Computed values

Within HSE06 + spin-orbit coupling, hole transport in orthorhombic lithium orthothiostannate is found to have a peak thermoelectric power factor per relaxation time at room temperature for a thermopower magnitude of 100 μV/K or more of 7.6 ×10¹⁰ W/(m K² s).
Within r²SCAN+rVV10, Mo0.5W0.5Te2 on WSTe is found to have an adhesion energy of 17.68 meV Å⁻², a vdW gap width of 3.965 angstrom and an interface dipole of 0.058 eV.
orthorhombic hafnium boride (Hf₃B₄) (Immm) was studied in DFT-HSE06, where its formation enthalpy equals -0.91 eV atom⁻¹.
Ga2P2HCl (Pmn21) was studied in DFT-HSE06, where its calculated direct band gap equals 2.84 eV and its bandgap calculated with spin–orbit coupling (SOC) equals 2.84 eV.